{"formula": "K1 S2 Sb1", "sg": "C2/c", "xc": "r2SCAN+rVV10", "elastic constant (C44) [GPa]": 2.2, "elastic constant (C55) [GPa]": 17.4, "elastic constant (C66) [GPa]": 15.3, "elastic constant (C15) [GPa]": -2.6, "elastic constant (C25) [GPa]": 0.7, "elastic constant (C35) [GPa]": -5.2}
{"formula": "BaGeO3", "sg": "P63/mmc", "xc": "r2SCAN", "energy of formation [eV per atom]": -2.39}
{"formula": "CuP3O8", "sg": "C2/m", "xc": "r2SCAN shifted to the HSE06 gap", "refractive index at long wavelengths": 1.63, "electronic permittivity": 2.66, "refractive index at 589 nm": 1.65, "birefringence at long wavelengths": 0.032, "birefringence at 589 nm": 0.034, "Abbe number": 59}
{"formula": "Fe3 In1 Sn2", "sg": "P6/mmm", "xc": "PBEsol", "remark": "not the ground state", "lattice constant a [Å]": 5.233, "lattice constant c [Å]": 4.336, "density [g/cm³]": 8.395, "mean distance to the nearest neighbour [Å]": 2.625}
{"formula": "Co1 Ir2 Rh1", "sg": "I4/mmm", "xc": "r2SCAN", "permittivity at 633 nm (ε1)": -23, "permittivity at 633 nm (ε2)": 46}
{"formula": "(1 0 1)-oriented Dy1 Zn12 surface", "sg": "I4/mmm", "case": "outermost layer Zn, subsurface 4 Zn", "xc": "r2SCAN", "work function [eV]": 4.44}
{"formula": "Ga1 Ni1 Ta1", "sg": "F-43m", "case": "+2% biaxial strain in the (001) plane", "xc": "optB88-vdW", "volume [Å³ per atom]": 16.1}
{"formula": "RbLaSe4", "sg": "P4/nbm", "xc": "r2SCAN+rVV10", "mean Bader charge (Rb) [e]": 0.81, "mean Bader charge (La) [e]": 1.81, "mean Bader charge (Se) [e]": -0.66}
{"formula": "Ta4Au", "sg": "Fmmm", "case": "+0.8% biaxial strain in the (001) plane", "xc": "PBEsol", "density of states within about 0.2 eV of the Fermi level [states/eV per atom]": 0.949, "energy relative to the unstrained cell [meV/atom]": 1.093, "mean in-plane stress, positive in tension [GPa]": 1.569}
{"formula": "Au1 Ba1 Sb1 Sr1", "sg": "F-43m", "xc": "r2SCAN+rVV10 shifted to the HSE06 gap", "direct absorption at 589 nm [per μm]": 40, "efficiency of an ideal solar cell 0.5 μm thick by direct absorption [%]": 19.6}
{"formula": "Ba2 Lu1 O6 Ru1", "sg": "P4/mmm", "xc": "PBEsol+DMFT", "largest lasting moment of a d shell in the paramagnet [μB]": 2.297, "largest instantaneous moment of a d shell [μB]": 2.636}
{"formula": "3R-AgInO2", "case": "substitutional hafnium impurity at the indium site (Hf_In), 1 in 7", "xc": "PET-OMat-S (machine-learned potential)", "substitution energy [eV]": -5.06}
{"formula": "Au2 Sn1 Ti1", "sg": "P4/mmm", "xc": "PET-OMAD-S (machine-learned potential)", "volume [Å³ per atom]": 17.8}
{"formula": "Pt6 Rh1 V1", "sg": "P4/mmm", "xc": "r2SCAN + SOC", "orbital moments (spins along c, V) [μB]": 0.054, "orbital moments (spins along a, V) [μB]": 0.080}
{"formula": "Cu2 In2 S5 Zn1", "sg": "C2221", "xc": "HSE06", "calculated band gap [eV]": 1.53}
{"formula": "Au1 Ba4", "sg": "Pm-3m", "xc": "SG4", "lowest optical phonon at the zone centre (negative if imaginary) [cm⁻¹]": 35.31}
{"formula": "Na2TbAu2Te4", "sg": "C2/m", "case": "(113) surface", "xc": "r2SCAN", "surface energy [J/m²]": 0.27}
{"formula": "Mg1 Pd2 Zr1", "sg": "Cmmm", "xc": "r2SCAN", "volume [Å³ per atom]": 17.4}
{"formula": "Bi1 K3 O3", "sg": "I-43m", "xc": "HSE06", "energy of formation [eV per atom]": -1.35}
{"formula": "La1 O1 S1", "sg": "I4/mmm", "xc": "r2SCAN", "electron density of states mass [m_e]": 1.0, "effective density of conduction states at 300 K [per cm³]": 2.5e+19, "distance to the next conduction band [eV]": 0.33, "hole mass [m_e]": 1.1, "hole density of states mass [m_e]": 1.7, "effective density of valence states at 300 K [per cm³]": 5.8e+19}
{"formula": "TbRu2P2", "sg": "I4/mmm", "case": "(100) surface, 4.0 Å film", "xc": "HISS", "remark": "doubtful", "density of states within about 0.2 eV of the Fermi level [states/eV per atom]": 0.341, "spin polarisation near the Fermi level [%]": 7.41, "largest spin moment on one atom [μB]": 6.071}
{"formula": "Bi2O2Se(101) (I4/mmm)/CuScO2(10-10) (P63/mmc) interface", "xc": "r2SCAN+rVV10", "work of separation [J/m²]": 0.458, "shortest distance across [Å]": 2.24, "interface dipole [eV]": -0.400}
{"formula": "Hf5 Ir4 Pd1", "sg": "P4/mmm", "xc": "LDA", "remark": "doubtful: it includes the strain energy of another functional's geometry", "energy of formation [eV per atom]": -0.87}
{"formula": "Cd2 Cs1 F6", "sg": "P-31m", "xc": "r2SCAN", "daylight through a 10 nm film [%]": 92, "width of hyperbolic range [eV]": 0.22, "mean interband ε2 from 800 to 2500 nm": 2.3}
{"formula": "Ge", "case": "substitutional chromium dopant (Cr_Ge)", "xc": "r2SCAN with HSE06 band edges", "remark": "further charges may be stable", "transition level above valence band (0/-1) [eV]": 0.31, "transition level below conduction band (0/-1) [eV]": 0.46, "experiment": "Ge (Fd-3m): defect level above the valence band = 0.12 eV (for Cr, 300 K, acceptor), defect level above the valence band = 0.048 eV (single crystal, for Cr, substitutional, acceptor, 0/-, Poole-Frenkel corrected, DLTS)"}
{"formula": "As1 Br2 Hf4 N4", "sg": "R-3m", "xc": "r2SCAN+D4", "volume [Å³ per atom]": 17.0}
{"formula": "O5 Sr2 Y2", "sg": "C2/m", "case": "on the lattice of Sr2Sc2O5", "xc": "PBEsol", "calculated smallest direct gap [eV]": 3.184}
{"formula": "Cu1 Hf1 Na1 S3", "sg": "P21/m", "xc": "r2SCAN", "field gradient Vzz (Na) [×10²¹ V/m²]": 0.43, "field gradient's asymmetry (Na)": 0.03, "quadrupole coupling size (Na) [MHz]": 1.08, "highest NQR line (Na) [MHz]": 0.538, "field gradient Vzz (Cu) [×10²¹ V/m²]": 1.95, "field gradient's asymmetry (Cu)": 0.23}
{"formula": "Ir2 Pt3 Rh1 Ti2", "sg": "Fmmm", "xc": "WC", "remark": "doubtful: it includes the strain energy of another functional's geometry", "energy of mixing from TiIrPt2 and TiIrRh2 in the P4/mmm structure [meV/atom]": -20.32}
{"formula": "Co3 Mn5 O16", "sg": "Cm", "xc": "r2SCAN+U", "Curie Weiss temperature [K]": -43}
{"formula": "O3 Pt1 Sr1", "sg": "Imma", "xc": "MACE-MPA-0 (machine-learned potential)", "lowest optical phonon at the zone centre (negative if imaginary) [cm⁻¹]": 14.54}
{"formula": "Hf3 O8 Zr1", "sg": "P1", "xc": "G0W0@r2SCAN, before the exciton", "calculated band gap by G0W0, before the exciton [eV]": 6.23}